Computed values

Task: estimate the r2SCAN meta-GGA result for La2Ir4AlSn3 [P-4m2].
Answer: elastic stiffness constant C11 166 GPa, elastic stiffness constant C12 125 GPa, elastic stiffness constant C13 117 GPa, elastic stiffness constant C33 198 GPa, elastic stiffness constant C44 35.0 GPa and elastic stiffness constant C66 31.4 GPa

Q: What does r2SCAN meta-GGA give for PtSbAs [P2₁3, no. 198]?
A: The elastic stiffness constant C11 is 279 GPa, the elastic stiffness constant C12 is 59.2 GPa and the elastic stiffness constant C44 is 67.6 GPa.

Task: estimate the r2SCAN meta-GGA result for Pd₂Al₅ [C2/c, no. 15].
Answer: elastic stiffness constant C46 12.8 GPa

Task: estimate the r2SCAN meta-GGA result for Ni₂Rh₃Ir₂ [P1̄, no. 2].
Answer: elastic stiffness constant C11 473 GPa, elastic stiffness constant C12 160 GPa, elastic stiffness constant C13 148 GPa, elastic stiffness constant C22 458 GPa, elastic stiffness constant C23 184 GPa and elastic stiffness constant C33 490 GPa

Q: What does r2SCAN meta-GGA give for In₅Sn [C2/m, no. 12]?
A: The elastic stiffness constant C11 is 63.7 GPa, the elastic stiffness constant C12 is 49.4 GPa, the elastic stiffness constant C13 is 21.8 GPa, the elastic stiffness constant C22 is 61.5 GPa, the elastic stiffness constant C23 is 11.2 GPa and the elastic stiffness constant C33 is 93.1 GPa.

Q: What does r2SCAN meta-GGA give for Ru₄CuAl₅ [P4/mmm, no. 123]?
A: The elastic stiffness constant C11 is 311 GPa, the elastic stiffness constant C12 is 152 GPa, the elastic stiffness constant C13 is 130 GPa, the elastic stiffness constant C33 is 332 GPa, the elastic stiffness constant C44 is 120 GPa and the elastic stiffness constant C66 is 136 GPa.

Task: estimate the r²SCAN+U result for K2Mn(SeO4)2·2H2O [P-1].
Answer: elastic stiffness constant C24 8.2 GPa, elastic stiffness constant C25 -0.3 GPa, elastic stiffness constant C26 0.5 GPa, elastic stiffness constant C34 6.1 GPa, elastic stiffness constant C35 -2.6 GPa and elastic stiffness constant C36 -0.2 GPa

Q: What does r2SCAN meta-GGA give for ordered W₀.₂₅Mo₀.₇₅ [R3̄m, no. 166]?
A: The elastic stiffness constant C11 is 457 GPa, the elastic stiffness constant C12 is 189 GPa, the elastic stiffness constant C13 is 207 GPa, the elastic stiffness constant C33 is 441 GPa, the elastic stiffness constant C44 is 151 GPa and the elastic stiffness constant C14 is 24.9 GPa.

Task: estimate the r2SCAN meta-GGA result for Pt₆Al₂B [Fm3̄m, no. 225] (remark: elastically unstable).
Answer: elastic stiffness constant C11 299 GPa, elastic stiffness constant C12 195 GPa and elastic stiffness constant C44 -9.4 GPa

Task: estimate the r2SCAN meta-GGA result for LaNiZnGa₂ [Imm2, no. 44].
Answer: elastic stiffness constant C11 159 GPa, elastic stiffness constant C12 34.2 GPa, elastic stiffness constant C13 77.1 GPa, elastic stiffness constant C22 151 GPa, elastic stiffness constant C23 76.4 GPa and elastic stiffness constant C33 129 GPa

Task: estimate the r2SCAN meta-GGA result for CaPt₂In₇ [I4/mmm, no. 139].
Answer: elastic stiffness constant C11 95.1 GPa, elastic stiffness constant C12 53.7 GPa, elastic stiffness constant C13 46.0 GPa, elastic stiffness constant C33 106 GPa, elastic stiffness constant C44 25.9 GPa and elastic stiffness constant C66 31.7 GPa

Task: estimate the r2SCAN meta-GGA result for YPt₂Ge [Cmcm, no. 63].
Answer: elastic stiffness constant C11 203 GPa, elastic stiffness constant C12 137 GPa, elastic stiffness constant C13 130 GPa, elastic stiffness constant C22 208 GPa, elastic stiffness constant C23 82.5 GPa and elastic stiffness constant C33 315 GPa

Q: What does r2SCAN meta-GGA give for ordered Sr₀.₅Ca₀.₅TiO₃ [Pmc2₁, no. 26]?
A: The elastic stiffness constant C44 is 57.5 GPa, the elastic stiffness constant C55 is 109 GPa and the elastic stiffness constant C66 is 112 GPa.

Task: estimate the r²SCAN+rVV10 result for C₁₀H₁₂CoNO₇P [P1̄, no. 2].
Answer: elastic stiffness constant C11 49.2 GPa, elastic stiffness constant C12 29.6 GPa, elastic stiffness constant C13 17.4 GPa, elastic stiffness constant C22 74.7 GPa, elastic stiffness constant C23 21.6 GPa and elastic stiffness constant C33 42.6 GPa

Task: estimate the r2SCAN meta-GGA result for Ru(TeO3)2 [P21/c].
Answer: elastic stiffness constant C11 119 GPa, elastic stiffness constant C12 20.1 GPa, elastic stiffness constant C13 15.9 GPa, elastic stiffness constant C22 31.4 GPa, elastic stiffness constant C23 25.6 GPa and elastic stiffness constant C33 41.9 GPa

Q: What does r2SCAN meta-GGA give for Pd₃Cu₂Au₄ [C2/m, no. 12]?
A: The elastic stiffness constant C46 is 0.5 GPa.

Q: What does r²SCAN+rVV10 give for La₆RhP₂S₃ [C2/m, no. 12]?
A: The elastic stiffness constant C11 is 164 GPa, the elastic stiffness constant C12 is 36.9 GPa, the elastic stiffness constant C13 is 44.2 GPa, the elastic stiffness constant C22 is 131 GPa, the elastic stiffness constant C23 is 67.3 GPa and the elastic stiffness constant C33 is 126 GPa.

Q: What does r2SCAN meta-GGA give for Mg₂ZrPd [F4̄3m, no. 216]?
A: The elastic stiffness constant C11 is 124 GPa, the elastic stiffness constant C12 is 74.9 GPa and the elastic stiffness constant C44 is 63.1 GPa.

Q: What does r2SCAN meta-GGA give for ScMg2In [Cmcm]?
A: The elastic stiffness constant C11 is 125 GPa, the elastic stiffness constant C12 is 29.4 GPa, the elastic stiffness constant C13 is 21.2 GPa, the elastic stiffness constant C22 is 97.4 GPa, the elastic stiffness constant C23 is 31.9 GPa and the elastic stiffness constant C33 is 117 GPa.

Q: What does r2SCAN meta-GGA give for Au₆Zn₈Ge [R3̄, no. 148]?
A: The elastic stiffness constant C15 is 8.3 GPa.

Q: What does r²SCAN+rVV10 give for C28H12F4N4O2S2 [P-1]?
A: The elastic stiffness constant C24 is -0.4 GPa, the elastic stiffness constant C25 is 0.4 GPa, the elastic stiffness constant C26 is -3.0 GPa, the elastic stiffness constant C34 is 4.0 GPa, the elastic stiffness constant C35 is 9.3 GPa and the elastic stiffness constant C36 is 1.9 GPa.

Task: estimate the r2SCAN meta-GGA result for TaNi₄Ga [C2/m, no. 12].
Answer: elastic stiffness constant C44 67.0 GPa, elastic stiffness constant C55 60.1 GPa, elastic stiffness constant C66 91.7 GPa, elastic stiffness constant C15 35.4 GPa, elastic stiffness constant C25 -37.2 GPa and elastic stiffness constant C35 -0.3 GPa

Task: estimate the r2SCAN meta-GGA result for ordered CuTe₀.₅S₁.₅ [Cc, no. 9].
Answer: elastic stiffness constant C44 23.5 GPa, elastic stiffness constant C55 9.4 GPa, elastic stiffness constant C66 33.4 GPa, elastic stiffness constant C15 4.6 GPa, elastic stiffness constant C25 -4.1 GPa and elastic stiffness constant C35 -7.0 GPa

Task: estimate the r2SCAN meta-GGA result for Ba₂RhIn [Amm2, no. 38] (remark: elastically unstable).
Answer: elastic stiffness constant C11 39.6 GPa, elastic stiffness constant C12 19.7 GPa, elastic stiffness constant C13 7.4 GPa, elastic stiffness constant C22 43.6 GPa, elastic stiffness constant C23 15.9 GPa and elastic stiffness constant C33 23.1 GPa